Formula  Space group  Theory  Electron drift velocity under an applied field of 100 kV/cm [10⁷ cm/s]
ordered Ga0.5Al0.5P  #115  ensemble Monte Carlo (on r2SCAN's valleys corrected by HSE06)  1.29